Simulation summary

r2SCAN+rVV10 shifted to the HSE06 gap gives RbCsGeSeS2 (No. 12) an index of refraction for b-polarized light (589 nm) of 1.95, a n (λ = 589 nm, E at 16° to c) of 2.08 and a refractive index at 589 nm in a direction 21° from the a axis of 2.12. r2SCAN+U gives NiCa2AsO6 (No. 11) a mean local plus induced spin moment per Ni atom of 1 μB.